First-principles data

## tetragonal CuLi2PS4 [I-4]
HSE results
density: 2.612 g/cm^3
average nearest-neighbour interatomic distance: 2.187 Å
a: 5.516 Å
cell length c: 9.890 Å
mean Li–neighbor distance (4 nearest neighbors): 2.455 Å

## monoclinic PtP2S6 [C2]
r2SCAN+SOC results
remark: The undoped crystal's own electrons and holes change the coefficient by 10 μV/K or more up to 10¹⁸ per cm³ at 900 K, and the second set's often at heavier doping and lower temperature too. Those values hang on the gap, and on giving electrons and holes the same relaxation time. r2SCAN usually makes a gap too narrow. HSE06 gives these bands a gap of 1.85 eV
S (undoped, highest-σ direction, 600 K): -69 μV K⁻¹
S (undoped, highest-σ direction, 900 K): -112 μV K⁻¹
intrinsic S at T = 600 K along the principal axis with the second-largest σ: -324 μV K⁻¹
intrinsic S at T = 900 K along the principal axis with the second-largest σ: -258 μV K⁻¹
undoped Seebeck coefficient along the third-best conducting direction at 600 K: -450 μV K⁻¹
undoped Seebeck coefficient along the third-best conducting direction at 900 K: -303 μV K⁻¹